Computed values

| Compound | Space group | Functional | Remark | Result |
|---|---|---|---|---|
| RbZr10O4N8 | P21/m | r²SCAN | - | unit cell volume (46 atoms) 630.7 Å³; volume per atom 13.71 Å³ |
| orthorhombic V2MgO4 | #63 | PET-OMat-S (machine-learned potential) | not the ground state | unit-cell volume 286.0 Å³; number of formula units Z 4 |
| trigonal AlGa2Pd2 | #164 | GAM | - | unit-cell volume (Z = 1) 84.40 Å³ |
| orthorhombic MoCaB4 | #65 | r²SCAN | - | unit cell volume (Z = 4) 253.9 Å³; volume per atom 10.58 Å³ |